First-principles data

Ga$_7$AlN$_8$ (space group P3m1) was studied in GGA-PBEsol, where its cell volume equals 180.0 Å³ and its number of formula units Z equals 1. Ti$_6$Pd$_5$Pt (space group Cmmm) was studied in r2SCAN meta-GGA, where its cell volume equals 370.1 Å³, its number of formula units Z equals 2 and its volume per atom equals 15.42 Å³. monoclinic Cs3ErO3 (space group C2/m, monoclinic) was studied in r2SCAN+rVV10, where its cell volume (28 atoms) equals 724.9 Å³ and its volume per atom equals 25.89 Å³. ZnCd$_3$O$_4$ (space group Pmmm) was studied in r2SCAN meta-GGA, where its cell volume (8 atoms) equals 97.99 Å³ and its volume per atom equals 12.25 Å³. Within PET-MAD-S 1.6 (machine-learned potential), Sn$_6$C$_5$Ge (space group R3) is found to have a cell volume (hexagonal axes) of 641.0 Å³, a number of formula units Z of 3 and a volume per atom of 17.80 Å³. Within HSE06 hybrid DFT, NaAlSeS (space group C2) is found to have a cell volume of 389.8 Å³, a number of atoms in the cell of 16 and a volume per atom of 24.36 Å³. iridium(IV) selenide (space group Pnma) was studied in MS2, where its cell volume (Z = 8) equals 466.8 Å³. RbPt6Cd6 (space group Immm) was studied in r2SCAN meta-GGA, where its cell volume (26 atoms) equals 501.5 Å³. tin(II) oxide (space group P2$_1$2$_1$2$_1$) was studied in r2SCAN+D3(BJ)-ATM, where its cell volume (Z = 8) equals 306.7 Å³. Within r2SCAN+D3(BJ)-ATM, Nb$_2$Rh (space group I4/mcm) is found to have a cell volume (Z = 4) of 203.3 Å³ and a volume per atom of 16.94 Å³. anti-ThCr2Si2-type La$_2$BiO$_2$ was studied in GGA-PBEsol, where its cell volume equals 228.7 Å³ and its number of formula units Z equals 2. rhombohedral lanthanum gallium oxide (space group R$\bar{3}$c) was studied in DFT-LDA, where its cell volume (hexagonal axes, 30 atoms) equals 346.1 Å³. trititanium aluminide (space group P6$_3$/mmc) was studied in MEAM (force field), where its cell volume equals 135.8 Å³ and its number of atoms in the cell equals 8. Within r2SCAN+rVV10, TiCoAs (space group Pnma) is found to have a cell volume of 158.2 Å³ and a number of atoms in the cell of 12. Within MACE-MPA-0 (machine-learned potential), Ta$_2$WCu (space group P4/mmm) is found to have a cell volume (4 atoms) of 64.74 Å³. Y$_2$TaP$_3$O (space group Immm) was studied in HSE06 hybrid DFT, where its cell volume (14 atoms) equals 275.5 Å³ and its volume per atom equals 19.68 Å³. LiMoF$_6$ (space group P$\bar{1}$) was studied in r2SCAN+U, where its cell volume equals 102.2 Å³ and its number of atoms in the cell equals 8. Within r2SCAN meta-GGA, Li$_2$Ca$_3$S$_4$ (space group C2/c) is found to have a cell volume (36 atoms) of 759.6 Å³ and a volume per atom of 21.10 Å³. perovskite sodium metaantimonate was studied in SevenNet-0 (machine-learned potential), where its cell volume equals 236.0 Å³ and its number of formula units Z equals 4. NbIrGa (space group P$\bar{6}$2m) was studied in GGA-PBEsol, where its cell volume equals 137.0 Å³ and its number of formula units Z equals 3. Al$_7$Ga$_2$P$_3$As$_6$ (space group Cm) was studied in GFN1-xTB (tight binding), where its cell volume (Z = 2) equals 785.9 Å³. Within r2SCAN meta-GGA, CuInTiSe3 (space group P21/m) is found to have a cell volume of 270.2 Å³ and a number of formula units Z of 2. Within SevenNet-l3i5+D3(BJ) (machine-learned potential), In$_2$GaAlO$_6$ (space group Cm) is found to have a cell volume of 227.8 Å³ and a number of formula units Z of 2. SrLaAu$_2$P$_2$ (space group P$\bar{3}$m1) was studied in PET-OMAD-S (machine-learned potential), where its cell volume equals 133.3 Å³, its number of atoms in the cell equals 6 and its volume per atom equals 22.21 Å³.